Simulation summary

At the phonons alone in PBEsol, with the spins held in order, at 300 K level, Fe2Ga (space group I4/mmm) shows a phonon-limited electrical resistivity at 300 K of 9.66 μΩ cm and a mean free path of conduction electrons at 300 K limited by lattice vibrations alone of 12.7 nm.